With r2SCAN, we obtain for Zr5Ir3 [P6_3/mcm, No. 193] a plasma energy ħω_p along a of 2.0 eV and a plasma energy along the c axis of 3.8 eV.
With r2SCAN, we obtain for the Mössbauer signal from 119Sn nuclei in In4Ga4Sn [I4/mmm, No. 139] a Sn Mössbauer shift δ (w.r.t. CaSnO3 or SnO2) of 2.83 mm/s.
Calculations on Ti7O9N2 [C2/m] (wavelength: 555, thickness: 200) with r2SCAN, from the optical spectrum yield a free-carrier plasma energy of 2.84 eV.
Calculations on V2Br5Cl [P1, No. 1] with r2SCAN+U+rVV10 yield a m_e* (DOS) of 9.4 m0, a conduction-band effective DOS at 300 K of 7.2e+20 cm⁻³, a ΔE to next CB (same spin) of 0.01 eV, a hole eff. mass of 14 m0, a valence-band density-of-states effective mass of 15 m0 and a valence band effective density of states N_v at 300 K of 1.4e+21 cm⁻³.
Calculations on SrCaIr2Si2 [P4mm, No. 99] with r2SCAN yield a total DOS at the Fermi energy calculated with SOC of 0.48 per eV per atom.
With r2SCAN, we obtain for YTi2Pt2In3 [Amm2, No. 38] an Y-site V_zz of -7.31 ×10²¹ V/m², an asymmetry parameter η of the Y EFG tensor of 0.89, a Ti-site V_zz of 2.77 ×10²¹ V/m², an asymmetry parameter η of the Ti EFG tensor of 0.56, a size of the Ti NMR quadrupolar coupling C_Q of 16.5 MHz and a highest pure quadrupole resonance frequency of titanium of 3.43 MHz.
With r2SCAN+U shifted to the HSE06 gap, we obtain for La2Mo2O7 [I4_1/a, No. 88] a computed absorption threshold measured from the band-gap energy of 0.45 eV, an E_onset (direct absorption, α = 10/μm) of 1.43 eV, a direct-transition absorption coefficient α(589 nm) of 11 per μm and an ideal solar conversion efficiency of a 0.5 micron thick PV cell without phonon-assisted absorption of 18.6 %.
With BEEF-vdW, we obtain for HfMoCN [P-6, No. 174] a density of states within about 0.4 eV of the Fermi energy of 0.454 states/eV per atom.
Calculations on C28H8F10S4 [P-1] with r2SCAN+rVV10 yield a distance to the convex hull of 331 meV atom⁻¹, a cohesive energy of 5.42 eV atom⁻¹ and a crystal density of 1.93 g cm⁻³.
With PET-OMAD-S (machine-learned potential), we obtain for CaCdAgIn [F-43m] a lowest q = 0 optical phonon frequency ν_opt (minus sign if imaginary) of 77.55 cm⁻¹.
With HSE06, we obtain for SrGaMoO5 [C2/c, No. 15] an ion-clamped dielectric constant of 4.99, a refractive index of 2.23, a Δn of 0.560, a reflectivity below the band gap of 0.145 and a high-frequency polarizability α_∞ of 14.7 Å³ per formula unit.
With r2SCAN, we obtain for Sr2ZnTeO6 [C2/m, No. 12] a maximum polar LO phonon wavenumber of 738 cm⁻¹.